Calculated properties

lanarkite (monobasic lead sulfate); r2SCAN meta-GGA; largest ωLO among the polar modes 1167 cm⁻¹
K5CuSb2 (R-3m); r2SCAN and r2SCAN+rVV10; largest ωLO among the polar modes 255 cm⁻¹
RbPrSe2 (R-3m); r2SCAN and r2SCAN+rVV10; largest ωLO among the polar modes 198 cm⁻¹
indium monosulfide (InS) (P-6m2); r2SCAN and r2SCAN+rVV10; largest ωLO among the polar modes 316 cm⁻¹
NaBa3SbO6 (R-3c); r2SCAN meta-GGA; largest ωLO among the polar modes 604 cm⁻¹
W2AlCoO8 (P-1); r2SCAN+U and HSE06; largest ωLO among the polar modes 900 cm⁻¹
ordered Sn0.125Ge0.875Te (R3m); r2SCAN and r2SCAN+rVV10; largest ωLO among the polar modes 181 cm⁻¹
GaMnBaF7 (C2/c); r2SCAN+U and HSE06; largest ωLO among the polar modes 567 cm⁻¹
Tl2Fe(SO4)2·6H2O Tutton salt; r2SCAN+U and HSE06; largest ωLO among the polar modes 3531 cm⁻¹
NiCu2O4 (C2/c); r2SCAN+U and HSE06; largest ωLO among the polar modes 711 cm⁻¹
protoenstatite (magnesium metasilicate); r2SCAN meta-GGA; largest ωLO among the polar modes 1148 cm⁻¹
SrGe2F6 (C2/m); r2SCAN and r2SCAN+rVV10; largest ωLO among the polar modes 591 cm⁻¹